Task: estimate the r²SCAN result for monoclinic Ga4Ru2Zr3 in C2/m.
Answer: real dielectric function ε_1(633 nm) 2.4 and imaginary relative permittivity (2nk) at 633 nm 22

Q: What does rVV10 give for chalcopyrite GaAgSe2 in I-42d?
A: The calculated band gap is 0.00 eV.
In experiments on GaAgSe2 (I-42d), the band gap is 1.85 eV (chalcopyrite).

Q: What does r2SCANh give for triclinic Sr2SnGe3P6O24 in P-1?
A: The ΔH_f is -2.38 eV atom⁻¹.

Q: What does r²SCAN give for PtInF7 in P21/c?
A: The V_zz(In) is -5.47 ×10²¹ V/m², the (V_xx − V_yy)/V_zz at the In site is 0.62, the In quadrupolar coupling constant C_Q (absolute value) is 102 MHz and the highest ν_NQR(In) is 16.5 MHz.

Task: estimate the GGA-PBEsol result for a neutral Co monovacancy (next to 12 Co) in cubic GaCo7 in Fm-3m (32-atom supercell) (remark: doubtful).
Answer: total spin magnetic moment of the cell 40.51 Bohr magnetons

Task: estimate the LDA result for monoclinic Au8Li3 in C2/m (remark: doubtful: it includes the strain energy of another functional's geometry).
Answer: ΔH_f -0.33 eV atom⁻¹

Q: What does HSE give for TaAuCu in P-6m2?
A: The compression modulus is 193 GPa.

Task: estimate the r2SCAN+U result for monoclinic MoW2AlO8 in P2/c.
Answer: ΔH_f -2.33 eV atom⁻¹